DFT results

Crystal, Space group, Theory, Remark, Result
CoSn, Pm3̄m, GGA-PBEsol, another spin order may be lower, total spin moment per formula unit 0.62 μB
CFKO₃Pb, P6̄m2, r²SCAN, -, magnetic moment 0.00 μB per formula unit
O₆SbY₃, Ibca, HSE06, -, magnetic moment per formula unit 0.00 μB
BaKNbO₄, P4/nmm, r²SCAN, -, total magnetic moment per formula unit 0.00 μB
MgZnSiO4, Pnma, HSEsol, -, net magnetic moment per formula unit 0.00 μB
BrSSc, R3m, HSE06+D3, -, magnetic moment 0.00 μB per formula unit
Ba₃NiO₄, R3̄, r2SCAN+U, -, magnetic moment per formula unit 0.00 μB
Al₂B₂Mg₃, P6̄m2, r²SCAN, -, magnetic moment 0.00 μB per formula unit
Ba₂O₆TaV, I4/mmm, r2SCAN+U, -, magnetic moment per formula unit 0.00 μB
NaTe2O4Cl, P4/mmm, r2SCAN+rVV10, -, total magnetic moment 0.00 μB/formula unit
lithium iron(III) diphosphate, P1, r2SCAN+U, the magnetic order is undecided, magnetic moment 4.00 μB per formula unit
C49 HfSi2, Cmcm, r²SCAN, -, magnetic moment 0.00 μB/formula unit
B₄Co₃Fe₄Ni, Amm2, GGA-PBEsol, another spin order may be lower, total magnetic moment per formula unit 9.10 μB
B2 LiPd, -, r²SCAN, -, total spin moment per formula unit 0.00 μB
AlAs₂Mn, P3m1, r²SCAN, -, net moment 4.0 μB per formula unit
Ag₂GaTb, Fm3̄m, GGA-PBEsol, another spin order may be lower, total spin moment 5.94 μB per formula unit
Mn3Co2Rh4Ge3, P-3m1, r²SCAN, -, magnetic moment per formula unit 15.13 μB
Ti7Ta8PtC16, P-1, r²SCAN, -, net moment 0.00 μB/formula unit
Ru2CrSn, Fm-3m, r²SCAN, -, total magnetic moment per formula unit 0.00 μB
MgCoSb6, P-3m1, r2SCAN+rVV10, -, net moment per formula unit 0.00 μB
F₆NiTa, Fm3̄m, r²SCAN, another spin order may be lower, magnetic moment 2.08 μB/formula unit
Ruddlesden-Popper bilayer calcium ruthenate, -, r²SCAN, -, total magnetic moment per formula unit 4.00 μB
BMgNaO₃, C2/m, r2SCAN+rVV10, -, net moment 0.00 μB/formula unit
InTi3N2, P63/mmc, r²SCAN, -, magnetic moment 0.00 μB per formula unit